Computed values

r2SCAN meta-GGA predicts that HfZrTa$_4$ (F$\bar{4}$3m, no. 216) has an E$_f$ of 0.09 eV atom⁻¹.